First-principles data

## CuInGeSe4 (I-4), indium-on-germanium antisite (In_{Ge})
r2SCAN+rVV10 with HSE06 band edges results
(-1/0) CTL above the VBM: 0.07 eV
(-1/0) CTL below the CBM: 1.67 eV

## LaYCu2S4 (P-3m1)
r2SCANh results
calculated minimum vertical band gap: 3.218 eV

## KYBeF6 (P2_1/m)
DFT-r2SCAN results
potassium phonon band centre: 112 1/cm
yttrium phonon band centre: 205 1/cm
beryllium phonon band centre: 725 1/cm
fluorine phonon band centre: 294 1/cm

## Rh5Si2B (Pbam)
DFT-r2SCAN results
hyperbolic spectral bandwidth Δ(ħω): 0.00 eV
average interband contribution to Im(ε) in the 800–2500 nm range: 50

## BaBi2Se4 (Cmcm), (130)-oriented surface, BaSe-terminated, with 2 Se beneath, from the bulk band edges
r2SCAN+rVV10 results
surface electron affinity (EA): 3.87 eV

## Sr3Al2Sn2 (Immm), (011)-oriented surface, terminated by a half layer of Sr, with Sr and Sn beneath
DFT-r2SCAN results
directionally averaged tensile surface stress: 0.2 N/m

## ScAgCuSi (F-43m)
rMS-RPBEl results
formation enthalpy: -0.19 eV/atom

## VMoP2 (Imm2)
DFT-r2SCAN results
volume-specific absorption cross-section σ_abs/V of a small sphere in H₂O (400–700 nm): 13 μm²/μm³
volume-specific absorption cross-section σ_abs/V of a small sphere in H₂O (700–1350 nm): 4.2 μm²/μm³

## BaSbF7 (P-1)
r2SCAN shifted to the HSE06 gap results
refractive index in the long-wavelength limit: 1.50
electronic dielectric constant: 2.24
optical constant n at 589 nm: 1.51
double refraction at long wavelengths: 0.021
optical anisotropy Δn (589 nm): 0.022
Abbe number: 85

## thallium trifluoride (TlF3) (Pnma), n-type carriers
r2SCAN + spin-orbit coupling results
thermoelectric power at 600 K and a carrier density of 1e+18 cm⁻³: -438 uV/K
thermoelectric power at 600 K and a carrier density of 1e+19 cm⁻³: -245 uV/K
thermoelectric power at 600 K and a carrier density of 1e+20 cm⁻³: -89 uV/K

## BiCuO2 (P2_1/m), nickel on the copper site (Ni_{Cu})
DD-RSH-CAM results
(0/+1) CTL above the VBM: 2.11 eV
(0/+1) CTL below the CBM: 0.37 eV

## K2TcBr4Cl2 (C2/m)
r2SCAN+rVV10 results
mean Tc spin magnetic moment including the spin polarization it induces: 3 μB